Q: What does GGA-PBEsol give for rhombohedral MgSnAs2 (#160)?
A: The cell volume V (hexagonal axes) is 330.3 Å³ and the number of atoms in the cell is 12.